crystal	symmetry	theory	volume-normalized absorption cross section of a small nanosphere in water (400–700 nm) [μm²/μm³]	volume-normalized absorption cross section of a small nanosphere in water (700–1350 nm) [μm²/μm³]
Sc3PdZn2	#164	r²SCAN	22	9.4
AuZnIn4	#123	r²SCAN	8.0	2.7
Y2WIr3	#194	r²SCAN	11	4.3
C24H12Cl4N4O2S8	#2	r²SCAN+rVV10	4.7	2.1
NbIrPd	Cmcm	r²SCAN	7.2	3.6
MgIrZnSi	#186	r²SCAN	13	5.5
TaV2AuN	P4/mmm	r²SCAN	12	4.1
Sc5RhZn4	P4/mmm	r²SCAN	19	8.1
Zr8RhPd3	#123	r²SCAN	14	4.0
Mn6C2N	P-31m	r²SCAN	14	4.9
YNiGa6	P4/mmm	r²SCAN	11	4.4
Rh2Cu	#164	r²SCAN	9.8	1.9
Nd3AlC	#221	r²SCAN	15	5.7
NdPtSn	#189	r²SCAN	11	3.2
Hf3ZnC2	#194	r²SCAN	18	6.9
CaAu10Al2	#69	r²SCAN	22	3.1
ScTiPd2	#225	r²SCAN	27	4.8
ScZr2Pd2	#127	r²SCAN	20	4.2
ZrIr	#63	r²SCAN	12	4.8
ZrSnS2	#194	r²SCAN	22	7.8
Hf2GeN	#194	r²SCAN	15	5.3
CaRh2Zn2B	P4/mmm	r²SCAN	18	6.6
LaY2Ag2	#63	r²SCAN	25	7.0
Sr3Ag2Sn4	#12	r²SCAN	13	6.9
Zr2Ni12P7	#174	r²SCAN	15	5.8
LaYMg	#107	r²SCAN	19	5.4
La2PtAg	#11	r²SCAN	24	6.9
Ni7SbAs2	#139	r²SCAN	22	6.0
Nb2Pt9Zn	#123	r²SCAN	7.0	2.6
TiAu6Al2	#69	r²SCAN	12	4.2
La3Pd2Pt2Ge4	#71	r²SCAN	18	8.4
Th4Sb2AsP	#10	r²SCAN+rVV10	12	12